Bi4ScY2Ca (P2/m) by r2SCAN+rVV10 => formation energy -0.97 eV/atom